crystal, space group, method, result
Mn4B6O12Te, I-43m, r2SCAN+U, unit cell volume 496.3 Å³; number of formula units Z 2
rhombohedral Au5Sn, "R32, #155", r2SCAN+D3(BJ)-ATM+SOC, "unit cell volume (hexagonal axes, Z = 3) 324.6 Å³"
orthorhombic Mg3LaPr2Ag3, "Amm2, #38", PBEsol, unit cell volume (Z = 2) 441.4 Å³
tetragonal Sr3AlO4F, "I4/mcm, #140", SevenNet-l3i5 (machine-learned potential), cell volume V 525.9 Å³; number of formula units Z 4
orthorhombic platinum silicide, "Pnma, #62", HSE06, conventional cell volume 119.4 Å³; number of formula units Z 4
rhombohedral octalithium stannate, "R-3, #148", SevenNet-0+D3(BJ) (machine-learned potential), "cell volume (hexagonal axes, Z = 3) 389.1 Å³"
orthorhombic Fe2CoPt3Ni2, "Pmm2, #25", PBEsol, cell volume V 100.6 Å³; number of formula units Z 1; volume per atom 12.58 Å³
orthorhombic ZnHg3Se2Te2, "Cmm2, #35", PET-MAD-S 1.6+D3(BJ) (machine-learned potential), cell volume (16 atoms) 480.9 Å³